[phonons alone in r2SCAN, at 300 K] cubic ScNiSn [#216]: electron mean free path λ at 300 K (r2SCAN) = 3.4 nm
[phonons alone in r2SCAN, at 300 K] tetragonal BaMg₂Ag₂ [#139]: electron mean free path λ at 300 K (r2SCAN) = 11.9 nm